We ran DFT-HSE06 on a (001)-oriented surface of C3H12NNaO8P2 (P-1) (outermost layer H, subsurface O (out of HO), H (out of HO), HO and 2 H, from the bulk band edges) and found that its valence band maximum below the vacuum level is 6.2 eV.
When the (100) surface of Ca3Ti2O7 (Cmcm) is calculated with DFT-r2SCAN, the valence band maximum below the vacuum level is 4.8 eV.
When a (111)-oriented surface of Ca5GeSe6 (C2/m) (outermost layer Ca2Se2, subsurface CaGeSe2, from the bulk band edges) is calculated with DFT-HSE06, the valence band maximum below the vacuum level is 5.0 eV.
When a (001)-oriented surface of C4H4BrCsN2O3 (P21/c) (outermost layer H, subsurface O, from the bulk band edges) is calculated with r²SCAN+rVV10, the valence band maximum below the vacuum level is 6.1 eV.
When a (001)-oriented surface of LiOH (anhydrous lithium hydroxide) (P4/nmm) is calculated with DFT-r2SCAN, the valence band maximum below the vacuum level is 5.3 eV.
Experimentally, AlAs (F-43m) has a surface ionisation energy of 6 eV. We ran DFT-r2SCAN on the (110) surface of zinc-blende AlAs (F-43m) and found that its valence band maximum below the vacuum level is 5.6 eV.
We ran DFT-HSE06 on a (010)-oriented surface of CaLi2I4 (C2/m) (11.4 Å film) and found that its valence band maximum below the vacuum level is 6.5 eV.
When a (112)-oriented surface of ZnHgS2 (P-4m2) (outermost layer S, subsurface HgZn, from the bulk band edges) is calculated with DFT-r2SCAN, the valence band maximum below the vacuum level is 5.9 eV.
When the (101) surface of Ag2ZnFeF7 (Imma) (ending in 2 F over 2 F and AgZn2Fe, from the bulk band edges) is calculated with r²SCAN+U, the valence band maximum below the vacuum level is 6.6 eV.
We ran DFT-r2SCAN on a (001)-oriented surface of Gd2ZnS2O14Te2 (P-1) (outermost layer a half layer of Zn, subsurface O, from the bulk band edges) and found that its valence band maximum below the vacuum level is 6.6 eV.
When the (100) surface of Rb2Pt(CN)4 (Imma) (ending in half a plane of Rb over N, from the bulk band edges) is calculated with DFT-HSE06, the valence band maximum below the vacuum level is 5.4 eV.
We ran DFT-HSE06 on the (110) surface of In7AlP8 (F-43m) (ending in In3AlP4 over P, from the bulk band edges) and found that its valence band maximum below the vacuum level is 5.7 eV.
When a (010)-oriented surface of GaBi3O6 (Cmc21) (outermost layer 2 O, subsurface O, from the bulk band edges) is calculated with DFT-r2SCAN, the valence band maximum below the vacuum level is 6.3 eV.
When a (010)-oriented surface of ZnHgTe2 (Pmc21) (outermost layer HgTe, subsurface Zn, from the bulk band edges) is calculated with DFT-HSE06, the valence band maximum below the vacuum level is 5.3 eV.
We ran HSE12+SOC on a (010)-oriented surface of BiSO3F (P21/m) (3.5 Å film) and found that its valence band maximum below the vacuum level is 7.3 eV.
We ran DFT-HSE06 on a (102)-oriented surface of ZnCdMg2S4 (I-42m) (outermost layer ZnCdMg2S4, subsurface ZnCdMg2S4, from the bulk band edges) and found that its valence band maximum below the vacuum level is 7.0 eV.